When Pd$_2$AgSb (space group P4/mmm, no. 123) is calculated with GGA-PBEsol, the unit-cell volume is 66.89 Å³, the number of formula units Z is 1 and the volume per atom is 16.72 Å³.
When LiZrRuBi (space group F$\bar{4}$3m, no. 216) is calculated with HSE, the unit-cell volume is 273.8 Å³, the number of formula units Z is 4 and the volume per atom is 17.11 Å³.
When B27-titanium monoboride is calculated with GGA-PBE, the unit-cell volume is 85.20 Å³, the number of formula units Z is 4 and the volume per atom is 10.65 Å³.
We ran r2SCAN+SOC on LaZn$_3$Si (space group Fmm2, no. 42) and found that its unit-cell volume (20 atoms) is 374.8 Å³.
We ran optB88-vdW on CrB-type strontium monosilicide and found that its unit-cell volume is 221.5 Å³, its number of atoms in the cell is 8 and its volume per atom is 27.69 Å³.
We ran DFT-LDA on CaCd$_3$ (space group Pm$\bar{3}$m, no. 221) and found that its unit-cell volume (4 atoms) is 87.40 Å³ and its volume per atom is 21.85 Å³.
We ran PET-OMAD-S (machine-learned potential) on CuCd2ScTe4 (space group C2) and found that its unit-cell volume is 509.0 Å³ and its number of formula units Z is 2.
We ran GGA-PBEsol on TaNi (space group Pmma, no. 51) and found that its unit-cell volume (Z = 2) is 55.46 Å³ and its volume per atom is 13.86 Å³.
We ran r2SCAN+U on MnSe$_2$O$_5$ (space group Fdd2, no. 43) and found that its unit-cell volume is 1018 Å³ and its number of formula units Z is 8.
We ran r2SCAN+rVV10 on Ca$_3$MnAgBi$_3$ (space group Cc, no. 9) and found that its unit-cell volume is 908.5 Å³, its number of formula units Z is 4 and its volume per atom is 28.39 Å³.
When NaSiBO$_4$ (space group Pca2$_1$, no. 29) is calculated with r²SCAN, the unit-cell volume (Z = 8) is 595.8 Å³.
We ran PET-OMat-S (machine-learned potential) on Ta$_2$VWC$_3$ (space group Cm, no. 8) and found that its unit-cell volume (Z = 2) is 163.9 Å³.
When Sb$_3$TeSe$_2$ (space group P$\bar{3}$m1, no. 164) is calculated with r2SCAN+D4, the unit-cell volume (Z = 2) is 356.5 Å³ and the volume per atom is 29.71 Å³.
When YIrAl (space group Pnma, no. 62) is calculated with revTPSS, the unit-cell volume (12 atoms) is 226.1 Å³ and the volume per atom is 18.84 Å³.
We ran AM05 on Sr2AuNi2 (space group Immm) and found that its unit-cell volume is 212.3 Å³ and its number of atoms in the cell is 10.
When KLiInAs (space group R3m, no. 160) is calculated with GGA-PBEsol, the unit-cell volume (hexagonal axes) is 328.0 Å³, the number of formula units Z is 3 and the volume per atom is 27.33 Å³.
We ran DFT-LDA on TlAlPAs (space group R3m) and found that its unit-cell volume (hexagonal axes) is 289.8 Å³ and its number of formula units Z is 3.
When orthorhombic B4InZn (space group Pmmm, orthorhombic) is calculated with MACE-MPA-0 (machine-learned potential) (remark: doubtful: it relaxed to a cell whose proportions differ from the given one's by over 8%), the unit-cell volume is 63.40 Å³, the number of atoms in the cell is 6 and the volume per atom is 10.57 Å³.
We ran EAM (force field) on NiPd$_5$ (space group P$\bar{6}$2m, no. 189) and found that its unit-cell volume (Z = 1) is 86.07 Å³.
When Sc16O21 (space group P-1) is calculated with r²SCAN, the unit-cell volume (74 atoms) is 953.9 Å³.
We ran r²SCAN on NaBiS2 (space group I41/amd) and found that its unit-cell volume is 374.1 Å³, its number of atoms in the cell is 16 and its volume per atom is 23.38 Å³.
We ran MACE-MPA-0 (machine-learned potential) on Sr$_4$MgSe$_5$ (space group I4/mmm, no. 139) and found that its unit-cell volume is 590.4 Å³, its number of atoms in the cell is 20 and its volume per atom is 29.52 Å³.
We ran Tersoff (force field) on SiGe (space group P3m1, no. 156) and found that its unit-cell volume is 127.7 Å³ and its number of formula units Z is 3.
When InSn (space group Pm$\bar{3}$m, no. 221) is calculated with PET-MAD-S 1.6 (machine-learned potential), the unit-cell volume is 52.71 Å³ and the number of atoms in the cell is 2.